{"compound": "Hf2TiN3", "space_group": "I4/mmm", "method": "OFR2", "magnetic moment [μB per formula unit]": 0.00}
{"compound": "Fe6PtNi", "space_group": "P4/mmm", "method": "PBEsol", "remark": "another spin order may be lower", "M_tot per f.u. [Bohr magnetons]": 16.97}
{"compound": "FeNi5P", "space_group": "P4/mmm", "method": "r2SCAN", "remark": "other calculations of this phase find no net moment", "net moment per formula unit [μB]": 5.05}
{"compound": "LaY3Sc4O12", "space_group": "Pm", "method": "HSE06", "magnetic moment [μB/formula unit]": 0.00}
{"compound": "Ba9Ge4O", "space_group": "I4/m", "method": "r2SCAN", "magnetic moment per formula unit [μB]": 0.00}
{"compound": "Ni6Zn3In", "space_group": "P21/m", "method": "PBEsol", "magnetic moment [μB per formula unit]": 0.00}
{"compound": "L10 FeNi", "method": "r2SCAN", "net moment [μB/formula unit]": 3.54}
{"compound": "RbFeF6", "space_group": "R-3m", "method": "PBEsol", "remark": "another spin order may be lower", "magnetic moment [μB/formula unit]": 3.00}
{"compound": "ZrVW", "space_group": "Amm2", "method": "PBE", "magnetic moment per formula unit [μB]": 0.00}
{"compound": "LiNiH3", "space_group": "Cmmm", "method": "r2SCAN", "magnetic moment per formula unit [μB]": 0.00}
{"compound": "Cr2MoCN2", "space_group": "P63/mmc", "method": "r2SCAN", "total magnetic moment [μB per formula unit]": 0.00}
{"compound": "Sr3Ag2S4", "space_group": "P63mc", "method": "r²SCAN+rVV10", "total magnetic moment [μB/formula unit]": 0.00}
{"compound": "NiCoB", "space_group": "Fmmm", "method": "revPBE", "remark": "other calculations of this phase find no net moment", "net moment [μB/formula unit]": 0.72}
{"compound": "VMoP2", "space_group": "P63/mmc", "method": "r2SCAN", "total magnetic moment [μB per formula unit]": 0.00}
{"compound": "CdP2O6", "space_group": "P212121", "method": "r2SCAN", "net moment [μB/formula unit]": 0.00}
{"compound": "CuAsTe", "space_group": "P21/c", "method": "rev-vdW-DF2", "magnetic moment [μB/formula unit]": 0.00}
{"compound": "HgBeSe2", "space_group": "I-42d", "method": "r²SCAN+rVV10", "M_tot per f.u. [Bohr magnetons]": 0.00}
{"compound": "Co2NbTe6", "space_group": "C2/m", "method": "r²SCAN+rVV10", "magnetic moment [μB/formula unit]": 0.00}
{"compound": "PbMgSe2", "space_group": "Pmn21", "method": "LDA", "total magnetic moment [μB/formula unit]": 0.00}
{"compound": "antiperovskite Mn3ZnN", "space_group": "Pm-3m", "method": "MS2", "remark": "other calculations of this phase find no net moment", "magnetic moment [μB per formula unit]": 9.82}
{"compound": "Ti2Ag", "space_group": "Cmmm", "method": "r2SCAN", "remark": "another spin order may be lower", "magnetic moment [μB per formula unit]": 2.46}
{"compound": "Bi3O2S2I", "space_group": "I4mm", "method": "r²SCAN+D4", "magnetic moment per formula unit [μB]": 0.00}
{"compound": "Y2C3Sb", "space_group": "P21/c", "method": "r²SCAN+rVV10", "total magnetic moment per formula unit [μB]": 0.00}
{"compound": "MgBeTe2", "space_group": "I-42d", "method": "HSE06", "total spin moment per formula unit [μB]": 0.00}